First-principles data

formula; space group; system; functional; remark; result
Fr5AuPoO2; No. 123; -; r2SCAN+rVV10; -; "in-plane (ab) electron effective mass 0.47 m0; m_e* along c 0.34 m0"
CaMg2TcN4; No. 31; -; r2SCAN meta-GGA; -; "energy above the hull (EAH) 0.0 meV/atom; E_coh per atom 4.67 eV/atom; ρ_calc 3.62 g cm⁻³"
In5Bi2; No. 12; -; r2SCAN+rVV10; -; "450 nm reflectance 77 %; 550 nm reflectance 77 %; 633 nm reflectance 75 %; 650 nm reflectance 75 %"
AgInCl4; No. 112; -; r2SCAN + spin-orbit coupling; -; "SOC-induced valence-band spin splitting 0.00 meV; spin-splitting energy ΔE (CB) 0.00 meV"
ordered PtTe0.25S0.75; No. 6; -; rVV10; -; atomic volume 21.4 Å³ per atom
Sr3In2SnGe; Imm2; on the lattice of Sr3Al2SnGe; r2SCAN meta-GGA; -; minimum optical phonon frequency ω_min at the Γ point (imaginary modes negative) 39.04 1/cm
Pt5Bi2; No. 15; -; r2SCAN meta-GGA; -; D(E_F) with spin-orbit interaction 0.52 per eV per atom
Rb2Cu2AuBr6; C2/m; -; r2SCAN+rVV10; -; "electric field gradient (EFG) V_zz at rubidium nuclei 1.70 ×10²¹ V/m²; EFG asymmetry (Rb) 0.90; Rb quadrupolar coupling constant C_Q (absolute value) 5.47 MHz; maximum rubidium nuclear quadrupole resonance (NQR) frequency 3.09 MHz; electric field gradient (EFG) V_zz at copper nuclei 6.52 ×10²¹ V/m²; EFG asymmetry (Cu) 0.50"
hexagonal ThNi2(0001) on cubic TiN(100); -; -; r2SCAN+rVV10; -; "work of separation W_sep 2.50 J/m2; shortest interfacial contact distance 1.86 Å; work function of the film minus that of the substrate 0.936 eV"
Sc2Co2Ga3; No. 12; -; r2SCAN meta-GGA; -; "Co quadrupolar coupling constant C_Q (absolute value) 29.6 MHz; maximum cobalt nuclear quadrupole resonance (NQR) frequency 5.79 MHz"
BaGa2O3S; No. 44; holes; HSE06 + spin-orbit coupling; The holes are so heavy that they may hop rather than move in bands, which the calculation assumes; "maximum PF/τ at room temperature 7.8 ×10¹⁰ W/(m K² s); maximum PF/τ at 600 K 5.7 ×10¹⁰ W/(m K² s); maximum PF/τ at 900 K 6.5 ×10¹⁰ W/(m K² s)"
Y3MgPt8; No. 160; -; r2SCAN meta-GGA; -; "σ_abs/V for a small spherical nanoparticle in water at λ = 400–700 nm 14 μm²/μm³; σ_abs/V for a small spherical nanoparticle in water at λ = 700–1350 nm 5.9 μm²/μm³"